DFT results

Formula  Symmetry  Functional  Result
tetragonal TiNbC2  I41/amd, #141  r2SCAN meta-GGA  volume of the unit cell (Z = 4) 171.4 Å³
BaZnSeTe  R3m  GGA-PBEsol  volume of the unit cell (hexagonal axes, Z = 3) 349.3 Å³
K3NaO2  P-4m2  r2SCAN meta-GGA  volume of the unit cell (6 atoms) 118.9 Å³; volume per atom 19.82 Å³
Cs2Hg3S4  Ibam  PBE+D3  volume of the unit cell 1058 Å³; number of atoms in the cell 36; volume per atom 29.40 Å³
tetragonal InAlN2  I-42d, #122  GGA-PBE  volume of the unit cell (16 atoms) 208.8 Å³; volume per atom 13.05 Å³
hexagonal zinc telluride  P6422, #181  r2SCAN+rVV10  volume of the unit cell 152.9 Å³; number of atoms in the cell 6
orthorhombic BaAgO2  Cmcm, #63  MACE-MPA-0 (machine-learned potential)  volume of the unit cell 301.7 Å³; number of atoms in the cell 16
Sr2LuPaO6  P21/c  r2SCAN meta-GGA  volume of the unit cell 304.8 Å³; number of formula units Z 2
triclinic C16H10Br2O3  P-1, #2  r2SCAN+rVV10  volume of the unit cell (Z = 2) 730.4 Å³; volume per atom 11.78 Å³
hexagonal Hf6FeSe2  P-62m, #189  r2SCAN meta-GGA  volume of the unit cell 167.6 Å³; number of atoms in the cell 9
tetragonal Ba3LaIn4  P4/mmm, #123  r2SCAN meta-GGA  volume of the unit cell 294.6 Å³; number of formula units Z 1
trigonal Li2SrO2  P-3m1, #164  r2SCAN+rVV10  volume of the unit cell 59.25 Å³; number of atoms in the cell 5; volume per atom 11.85 Å³